DFT results

| compound | space group | case | method | remark | result |
|---|---|---|---|---|---|
| In3S | #44 | - | r2SCAN | - | ρ 5.878 g cm⁻³; mean nearest-neighbour distance 2.665 Å; b lattice parameter 10.76 Å; average of the 10 shortest interatomic distances from the S site 3.360 Å |
| Sc3PtGa2Al3 | #189 | - | r2SCAN | - | unscreened plasma frequency 2.40 eV; v_F,rms 4.01 ×10⁵ m/s; product of resistivity and mean free path 36.2 ×10⁻¹⁶ Ω m²; smallest intraband plasma frequency 2.08 eV; Drude plasma energy (maximum over directions) 2.93 eV; product of bulk resistivity and mean free path (ρ_0λ) along the optimal axis 23.6 ×10⁻¹⁶ Ω m² |
| CuAuInAlTe4 | #82 | - | LDA | - | atomic volume 29 Å³ per atom |
| CaY2O4 | Cmcm | Cl on O's site, site 8f at 0 0.27 0.61, in the growth that favours it most | r2SCAN with HSE06 band edges | further charges may be stable | formation energy for E_F in the middle of the band gap -0.57 eV |